Crystal; Symmetry; System; Method; Remark; Result
Ca₂HoTaO₆; P2₁/c; -; DFT (r2SCAN); -; "electron Frohlich coupling 3.06; electron polaron binding 219 meV; electron polaron mass 1.9 m_e; hole Frohlich coupling 7.15; mean longitudinal polar phonon 68 meV"
RbTlHg₂Sb₂; P-3m1; lattice fixed to that of CsTlHg₂Sb₂; DFT (r2SCAN); -; "elastic constant C44 9.21 GPa; Poisson's ratio (Hill average) 0.280; longitudinal speed of sound in a polycrystal 2.305 km/s; transverse speed of sound in a polycrystal 1.275 km/s; elastic Debye temperature 127.6 K"
Fe₂Zn; P-3m1; -; DFT (r2SCAN); -; "elastic constant (C11) 278 GPa; elastic constant (C12) 99.7 GPa; elastic constant (C13) 58.5 GPa; elastic constant (C33) 319 GPa; elastic constant (C44) 61.4 GPa; elastic constant (C14) -54.2 GPa"
Bi₂Se₂S; Immm; -; r2SCAN+rVV10; -; "energy above hull 77 meV/atom; cohesive energy 3.08 eV/atom; density 6.95 g/cm³; formation energy with spin-orbit coupling -0.255 eV/atom"
Sr2TeI2; P-3m1; -; rVV10; -; electron effective mass 0.48 electron masses
fluorite-type CaF₂; -; migration of the O interstitial, charge state -2; RPA+ on HSE06's orbitals; "In r2SCAN a form with the displaced host atom further from the guest, or the host further rearranged, lies up to 0.1 eV below the lowest compact form; this method missed its lab check"; migration barrier (in all three dimensions) 1.54 eV
Sc₂ZrGa; P4/mmm; -; DFT (r2SCAN); -; "field gradient Vzz (Sc) 1.46 ×10²¹ V/m²; field gradient's asymmetry (Sc) 0.55; quadrupole coupling size (Sc) 7.79 MHz; highest NQR line (Sc) 1.62 MHz; field gradient Vzz (Zr) -1.24 ×10²¹ V/m²; field gradient's asymmetry (Zr) 0.00"
WAl; P4/mmm; on the lattice of TiAl; hybrid DFT (HSE06); -; lowest optical phonon at the zone centre (negative if imaginary) 188.5 cm⁻¹
Ba3Ti2O7; I4/mmm; -; DFT (r2SCAN); -; "field gradient Vzz (Ti) -2.39 ×10²¹ V/m²; field gradient's asymmetry (Ti) 0.00; quadrupole coupling size (Ti) 14.3 MHz; highest NQR line (Ti) 3.06 MHz"
C15H14FeO4; Cc; -; r2SCAN+rVV10; -; "electrons per atom (filled shells, O 2p) 4.4; band centre from the valence band top (filled shells, O 2p) -4.50 eV"
Ca₂Zn; C2/m; -; DFT (r2SCAN); -; "elastic constant (C44) 12.9 GPa; elastic constant (C55) 12.7 GPa; elastic constant (C66) 19.1 GPa; elastic constant (C15) -0.3 GPa; elastic constant (C25) 1.6 GPa; elastic constant (C35) 5.9 GPa"
NiFe(PO₄)₂; R3; -; r2SCAN+U; -; "bulk over shear modulus 2.17; longitudinal sound speed 6.85 km/s; transverse sound speed 3.66 km/s; mean sound speed 4.09 km/s; Debye temperature 535 K; minimum lattice thermal conductivity 1.5 W/(m K)"
HfRh₃; Pm-3m; -; r2SCAN0; -; formation energy -0.99 eV per atom
Ti₃Cu₄Ge₄; Immm; -; DFT (r2SCAN); -; "nearest neighbours (Cu–Ge) 2.33 Å; nearest neighbours (Ti–Ge) 2.74 Å"
Sc₂ZrCu₃; Cmmm; -; DFT (r2SCAN); -; calculated band gap 0.00 eV
BaLaF5; P21/c; -; DFT (r2SCAN); -; formation energy -4.36 eV per atom
BaY₂Si₃O₁₀; P2₁/m; holes; r2SCAN + spin-orbit coupling; The holes are so heavy that they may hop rather than move in bands, which the calculation assumes; "Seebeck coefficient at 600 K (doping 1e+18 per cm³) 787 μV/K; Seebeck coefficient at 600 K (doping 1e+19 per cm³) 589 μV/K; Seebeck coefficient at 600 K (doping 1e+20 per cm³) 390 μV/K; Seebeck coefficient at 600 K (doping 1e+21 per cm³) 193 μV/K"
Pb₄GeTe₅; I4; -; hybrid DFT (HSE06); -; "lattice constant a 10.14 Å; lattice constant c 6.498 Å; density 7.653 g/cm³; mean distance to the nearest neighbour 3.037 Å; shortest distance between two atoms 2.761 Å"
hexagonal Cr₂N; -; W substitutional on Cr, substitution level 1/18; DFT (r2SCAN); -; substitution energy 0.42 eV
ZnTe(110) covered by GaP(110); -; -; r2SCAN+rVV10 with HSE06 band edges; -; "valence offset (film less substrate) -0.12 eV; conduction offset (film less substrate) 0.06 eV"
SrC₂; P-1; lattice fixed to that of CaC₂; DFT (PBEsol); -; "mean distance to the nearest neighbour 1.685 Å; mean distance from the Sr site to its 10 nearest neighbours 2.736 Å"
Ba₄TiN₄; P-1; Ta substitutional on Ti, reservoirs: phases into which the host would decompose; r2SCAN with HSE06 band edges; further charges may be stable; formation energy with Fermi level in mid gap -0.54 eV
CdGe₅Br₁₂; C2/m; -; r2SCAN+rVV10 shifted to the HSE06 gap; -; "refractive index at long wavelengths 2.37; electronic permittivity 5.60; refractive index at 589 nm 2.51; birefringence at long wavelengths 0.083; birefringence at 589 nm 0.103; Abbe number 12"
ScIrCoGe; F-43m; at 15 GPa; PBEsol+DMFT; -; "largest lasting moment of a d shell in the paramagnet 0.705 μB; largest instantaneous moment of a d shell 1.484 μB; mass enhancement of the quasiparticles 2.222"